Computed values

[PBE] Ca1 Sc2 Te4 (R3̄m): unit cell volume (hexagonal axes) = 672.8 Å³, number of atoms in the cell = 21, volume per atom = 32.04 Å³
[vdW-DF-C09] Ag2 Ni1 Sn1 (P4/nmm): unit cell volume (Z = 2) = 132.1 Å³
[SevenNet-l3i5 (machine-learned potential)] Ba2PdSe (R-3m): unit cell volume (hexagonal axes) = 458.3 Å³, number of atoms in the cell = 12, volume per atom = 38.19 Å³
[r2SCAN] Ba2ZnWO6 (Fm-3m): unit cell volume (40 atoms) = 536.8 Å³
[r2SCAN] Ir1 La6 N1 Rh2 (R3): unit cell volume (hexagonal axes) = 833.7 Å³, number of formula units Z = 3
[PET-OMat-S+D3(BJ) (machine-learned potential)] Au4 Cd1 Se8 Si2 Zn1 (Pm): unit cell volume = 384.6 Å³, number of formula units Z = 1, volume per atom = 24.04 Å³
[r2SCAN] Ca3 F12 Li2 Mg2 (I4₁/acd): unit cell volume (Z = 8) = 1864 Å³, volume per atom = 12.26 Å³
[r2SCAN] MgPd2Pb (Fm-3m): unit cell volume = 284.0 Å³, number of formula units Z = 4
[r²SCAN+rVV10] NaAgF4 (I4/mcm): unit cell volume = 308.2 Å³, number of atoms in the cell = 24
[r2SCAN] Al3 Si1 Y2 (Pmm2): unit cell volume = 126.3 Å³, number of formula units Z = 1
[r²SCAN+U] Ba1 Mn3 O6 (C2/m): unit cell volume (Z = 4) = 469.2 Å³
[PBE] Ho1 Mo6 S8 (R3̄): unit cell volume (hexagonal axes, 45 atoms) = 817.2 Å³
[r²SCAN+rVV10] KWOF5 (Cm): unit cell volume (16 atoms) = 234.7 Å³
[SG4] FeB2 (Pmmn): unit cell volume = 44.91 Å³, number of atoms in the cell = 6
[PBEsol] Cd2 Ge1 O6 Sn1 (R3): unit cell volume (hexagonal axes) = 342.2 Å³, number of formula units Z = 3
[HSE06] Pt2 Sc1 Zn1 (Fm3̄m): unit cell volume = 255.9 Å³, number of atoms in the cell = 16
[r2SCAN] Au1 La1 (Pnma): unit cell volume (Z = 4) = 220.5 Å³, volume per atom = 27.56 Å³
[LDA] Sr2PtCoSi2 (P-4m2): unit cell volume = 129.7 Å³, number of atoms in the cell = 6
[r2SCAN] Zr2GaAl2Sn (Pmma): unit cell volume (12 atoms) = 234.4 Å³, volume per atom = 19.53 Å³
[r2SCAN] Br1 Cl3 Pd1 Rb2 (Amm2): unit cell volume = 473.2 Å³, number of atoms in the cell = 14
[HSE06] N5 Ta1 W4 (Amm2): unit cell volume = 203.2 Å³, number of atoms in the cell = 20
[r2SCAN] Cu1 Ga3 Ti2 (Cm): unit cell volume = 178.3 Å³, number of formula units Z = 2
[r2SCAN] Co5 La12 Sb1 (Immm): unit cell volume (Z = 2) = 1015 Å³
[PBEsol] SiGe (R3): unit cell volume (hexagonal axes) = 461.6 Å³, number of formula units Z = 12
[r²SCAN+rVV10] CuAlTeSe (I212121): unit cell volume = 386.2 Å³, number of atoms in the cell = 16, volume per atom = 24.14 Å³
[r2SCAN] Fe2 O1 Ti4 (Fd3̄m): unit cell volume (112 atoms) = 1449 Å³
[PBEsol] BeO (Fm-3m): unit cell volume (8 atoms) = 47.48 Å³
[r2SCAN] Cu1 H2 K1 (I4̄2d): unit cell volume (16 atoms) = 213.4 Å³, volume per atom = 13.34 Å³
[PBEsol] Re2 S2 Sb1 (P2₁/m): unit cell volume = 180.4 Å³, number of atoms in the cell = 10, volume per atom = 18.04 Å³
[rVV10] As2 La1 Ni2 (I4/mmm): unit cell volume (10 atoms) = 181.9 Å³
[PBEsol] Hf1 Mg3 N6 Ti1 Zr1 (C2): unit cell volume = 257.3 Å³, number of formula units Z = 2
[PET-OMAD-S+D3(BJ) (machine-learned potential)] Al2 Ga3 In1 P6 (C222): unit cell volume = 491.3 Å³, number of atoms in the cell = 24, volume per atom = 20.47 Å³